First-principles data

With r2SCAN+rVV10, we obtain for Ga2SiTe5 (P-3m1) a calculated energy gap of 0.0 eV.

With r2SCAN+rVV10, we obtain for the (100) surface of Cs2AgSbCl6 double perovskite (Fm-3m) (ending in half a plane of Cs2Cl2 over AgSbCl4, from the bulk band edges) an E_vac − E_VBM of 4.0 eV.

Calculations on F vacancy in CsAu2F7 (C2/c) (site 8f at 0.13 0.03 0.05) with r2SCAN with HSE06 band edges yield a ZPL of the conduction-band-to-defect transition (initial charge state +1) of 2.30 eV, a dFC (electron capture, initial charge state +1) of 0.82 eV, an average vibrational quantum for electron capture by a centre of charge +1 of 40 meV, a classical NMP barrier (e⁻ capture, initial charge state +1) of 0.66 eV, a vertical emission energy for radiative electron capture by the +1 state of 1.48 eV and a photoluminescence linewidth at room temperature for recombination of a conduction-band electron with the defect in charge state +1 of 0.53 eV.

With hybrid DFT (HSE06), we obtain for V2O3 (P1) a magnitude of the largest V magnetic moment within atomic spheres of 1.54 μB. In experiments on V2O3 (monoclinic), the ordered moment is 1.2 μB (for V, low-temperature phase).

Calculations on ZrMnIn5 (P4/mmm) with DFT (r2SCAN) yield a mean Bader basin volume V_Bader of Zr of 18.0 Å³, a mean Bader basin volume V_Bader of Mn of 14.4 Å³ and a mean Bader basin volume V_Bader of In of 24.6 Å³.

Calculations on La4PTe3 (Cmmm) with r2SCAN+rVV10 (remark: metallic, and in good metals electrons carry most of the heat) yield a ratio of bulk to shear moduli (K/G) of 1.91, a compressional wave velocity of 4.13 km s⁻¹, a sound velocity vT (shear mode) of 2.30 km s⁻¹, a Debye-averaged speed of sound of 2.56 km s⁻¹, a Debye temperature of 239 K and a lower limit of lattice thermal conductivity of 0.48 W/mK.

With DFT (r2SCAN), we obtain for Pd6BP (R-3) a 400–700 nm absorption cross section per volume of a sphere in water in the small-particle limit of 19 μm²/μm³ and a 700–1350 nm absorption cross section per volume of a sphere in water in the small-particle limit of 6.0 μm²/μm³.

Calculations on the point defect Li_Nb in A15 Nb3Pt (1 out of 24) with DFT (r2SCAN) yield a lattice parameter a of 5.159 Å, a mean dopant-site bond length (CN = 14) of 2.979 Å and a ΔV_atom/V_atom of -0.724 %.